[r²SCAN] Fe5Ni3 [Cmmm]: ωp,mid/ωp,max (principal values) = 0.99, fraction of incident solar radiation absorbed by a flat surface = 35 %, T_vis (daylight, 10 nm thick film) = 22 %, plasmonic figure of merit −ε′/ε″ at 633 nm = 0.19, optical reflectance for 633 nm light = 59 %, reflectance difference between polarizations at 633 nm = 6 points
[HSE06+SOC] BaAu2P4 [Fddd], valence-band holes: thermoelectric power (TEP) at 600 K with doping of 1e+18 per cubic centimetre = 583 uV/K, thermoelectric power (TEP) at 600 K with doping of 1e+19 per cubic centimetre = 390 uV/K, thermoelectric power (TEP) at 600 K with doping of 1e+20 per cubic centimetre = 194 uV/K, thermoelectric power (TEP) at 600 K with doping of 1e+21 per cubic centimetre = 42 uV/K
[DFT-LDA] ordered Rb2S0.5Se0.5 [R-3m] (remark: doubtful: it includes the strain energy of another functional's geometry): enthalpy of formation = -1.10 eV atom⁻¹
[r²SCAN] Ag2SO4 [I-42m]: C11 = 114 GPa, C12 = 73.2 GPa, C13 = 35.9 GPa, C33 = 35.2 GPa, C44 = 6.3 GPa, C66 = 11.1 GPa
[r²SCAN+rVV10 with HSE06 band edges] AgGaP2Se6 [P-31c], F on Se's site, in the growth that favours it most: ΔEf(q = +1) with the Fermi energy at the VBM = 0.35 eV, ΔEf(q = 0) with the Fermi energy at the VBM = 1.47 eV, ΔEf(q = -1) with the Fermi energy at the VBM = 1.80 eV
[r²SCAN] Sr4AlSi3 [Pmm2]: atomic volume = 29.1 Å3/atom
[r²SCAN+rVV10] orthorhombic AlInN2(010) [wurtzite (10-10)]/tetragonal Sr2ZnN2(110) junction: work of separation W_sep = 1.34 J m-2, minimum interfacial distance = 2.44 Å, dipole potential step across the interface = 2.23 eV
[r²SCAN] orthorhombic BaCl2: magnetization M = 0.00 μB per atom
[optB88-vdW] Fe4HfSi3 [P4/mmm], -3% isotropic strain within the (001) plane: lowest optical phonon frequency at Γ (imaginary shown as negative) = 159.8 cm^-1
[r²SCAN] Sc2CrAlC [P4/mmm]: ρλ product along the least favorable axis = 44.2 ×10⁻¹⁶ Ω m²
[r²SCAN+rVV10] Y8SnGe3Te4 [R-3m], 119Sn Mössbauer resonance: δIS (Sn, rel. to CaSnO3 or SnO2) = 1.92 mm/s, Sn quadrupole splitting = -0.01 mm/s, electric field gradient Vzz at Sn = 0.133 ×10²¹ V/m², quadrupole asymmetry parameter for tin = 0.00
[HSE06+SOC] YAlWO6 [P-31c], holes: thermoelectric power (TEP) at 300 K with doping of 1e+18 per cubic centimetre = 743 uV/K, thermoelectric power (TEP) at 300 K with doping of 1e+19 per cubic centimetre = 545 uV/K, thermoelectric power (TEP) at 300 K with doping of 1e+20 per cubic centimetre = 347 uV/K, thermoelectric power (TEP) at 300 K with doping of 1e+21 per cubic centimetre = 154 uV/K